With HISS+SOC, we obtain for LaSc2RhZn2 [I4mm] (remark: doubtful: the cell and its end members may not have kept one structure) an energy relative to the composition-weighted average of Sc₃RhZn₂ and La₃RhZn₂ in their P4/mmm forms of 62.71 meV per atom.